Crystal	Space group	Functional	Remark	Energy relative to the Pnma phase [meV atom⁻¹]
Ca2SiO4	P21/m	WC	doubtful: it includes the strain energy of another functional's geometry	39.22